Calculated properties

- NiPdO$_3$ [R$\bar{3}$]: r²SCAN+U electrons per atom (filled shells, Ni 3d) 8.2, band centre from the valence band top (filled shells, Ni 3d) -2.77 eV, electrons per atom (filled shells, Pd 4d) 7.9, band centre from the valence band top (filled shells, Pd 4d) -3.66 eV, electrons per atom (filled shells, O 2p) 4.9, band centre from the valence band top (filled shells, O 2p) -3.39 eV
- HfGa12 [Im-3]: r2SCAN meta-GGA volume 17.7 Å³/atom
- La$_2$Pd$_{12}$P$_7$ [P$\bar{3}$]: r2SCAN meta-GGA electrons per atom (filled shells, La 5d) 2.3, band centre from the Fermi level (filled shells, La 5d) -3.10 eV, electrons per atom (filled shells, La 4f) 0.2, band centre from the Fermi level (filled shells, La 4f) -2.50 eV, electrons per atom (filled shells, Pd 4d) 9.2, band centre from the Fermi level (filled shells, Pd 4d) -3.67 eV
- CsK$_2$CaBr$_5$ [Immm]: r²SCAN+rVV10 volume 37.6 Å³/atom
- a-Ti$_{45}$B$_{32}$Ta$_{23}$: r2SCAN meta-GGA (remark: a learned potential made the glass; this method failed its lab check) total thermal conductivity at 300 K 4.32 W/(m K), electronic thermal conductivity at 300 K 3.82 W/(m K), vibrational thermal conductivity at 300 K 0.51 W/(m K)
- Ca$_2$(CN$_2$)I$_2$ [C2/m]: r²SCAN+rVV10 mean Bader basin volume (Ca) 13.9 Å³, mean Bader basin volume (C) 6.6 Å³, mean Bader basin volume (N) 18.0 Å³, mean Bader basin volume (I) 52.9 Å³
- La$_2$Pt$_3$Sn$_5$ [Cmc2$_1$]: r2SCAN meta-GGA states at Fermi level with spin-orbit coupling 0.23 per eV per atom
- Pd8PTe2 [C2/m]: r2SCAN meta-GGA colour CIELAB (L*) 74, colour CIELAB (a*) 2, colour CIELAB (b*) 3, colour CIELAB (C*) 4
- La$_4$InGa$_3$ [R$\bar{3}$m]: r2SCAN meta-GGA mean interband ε2 from 800 to 2500 nm 38
- Y2Pt2O7 [Fd-3m]: r²SCAN shifted to the HSE06 gap onset of direct absorption at 10 per μm 4.55 eV, direct absorption at 589 nm 0.00 per μm, efficiency of an ideal solar cell 0.5 μm thick by direct absorption 0.5 %
- amorphous B54Mg34Si12 oxide: r²SCAN with HSE06's shift (remark: a learned potential made the glass) calculated Tauc gap 6.656 eV, refractive index at 633 nm 1.554
- Ca$_3$PN [Pnma]: r2SCAN meta-GGA energy above hull 0.0 meV/atom, cohesive energy 4.13 eV/atom, density 2.63 g/cm³
- FeV$_2$Te$_4$ [C2/m]: r2SCAN meta-GGA site moments (Fe) 3.31 μB, site moments (V) 2.15 μB
- Pd$_5$Sb [Cmmm], antimony-121 Mössbauer spectra: r2SCAN meta-GGA isomer shift against InSb (Sb) 1.19 mm/s, quadrupole coupling (Sb) 1.71 mm/s, field gradient Vzz (Sb) -3.90 ×10²¹ V/m², field gradient's asymmetry (Sb) 0.91
- rock salt BaS [Fm$\bar{3}$m], Sr dopant on a Ba site (SrBa), optimal growth conditions for forming the defect: r²SCAN+rVV10 with HSE06 band edges formation energy with Fermi level in mid gap 0.04 eV
- antifluorite Mg$_2$C, under biaxial strain of +3% in the (001) plane: DFT (PBEsol) (remark: without LO-TO splitting) highest zone-center phonon 378 cm-1